Calculated properties

AuSbTe (C2/c), (001) surface, ending in Sb over Au, from the bulk band edges / r²SCAN+rVV10 / surface EA: 4.74 eV